Compound, Symmetry, Method, Result
monoclinic CuAl7, "C2/m, monoclinic", PET-OMat-S (machine-learned potential), volume of the unit cell 251.7 Å³; number of atoms in the cell 16
cubic LiCu4Al, "F-43m, cubic", PBEsol, volume of the unit cell (Z = 4) 309.1 Å³
orthorhombic Ni2NbSi, "Pmn21, orthorhombic", r2SCAN, volume of the unit cell (Z = 16) 807.7 Å³
orthorhombic BeN6O14, "Fdd2, orthorhombic", r2SCAN+rVV10, volume of the unit cell 1910 Å³; number of atoms in the cell 168
B4 MgSe, -, PBE, volume of the unit cell (Z = 2) 107.6 Å³
rhombohedral CaSnF6, "R-3, rhombohedral", r2SCAN+U, "volume of the unit cell (hexagonal axes, 24 atoms) 410.2 Å³"
HgZn2Te3, P63mc, PBEsol, volume of the unit cell (Z = 2) 360.3 Å³; volume per atom 30.02 Å³
wurtzite ZnTe, "P63mc, hexagonal", LDA, volume of the unit cell 109.4 Å³; number of atoms in the cell 4
orthorhombic In4PAsSb2, "Amm2, orthorhombic", LAK, volume of the unit cell 524.6 Å³; number of atoms in the cell 16
La2NiO4, Cmce, PBE+U, volume of the unit cell (Z = 4) 394.2 Å³
tetragonal WFePt2, "P4/mmm, tetragonal", r2SCAN, volume of the unit cell (4 atoms) 58.42 Å³
orthorhombic YTa3N6, "Pnma, orthorhombic", r2SCAN, volume of the unit cell (Z = 8) 976.8 Å³
orthorhombic SrUO4, "Pbcm, orthorhombic", PBEsol, volume of the unit cell (24 atoms) 352.1 Å³
Hg2InF5, C2/m, HSE06, volume of the unit cell 292.5 Å³; number of formula units Z 2; volume per atom 18.28 Å³
tetragonal BaNi2Ge2, "I4/mmm, tetragonal", PBE, volume of the unit cell (10 atoms) 207.6 Å³; volume per atom 20.76 Å³
trigonal Hg3Zn5S6Te2, "P3m1, trigonal", revPBE0, volume of the unit cell (16 atoms) 396.6 Å³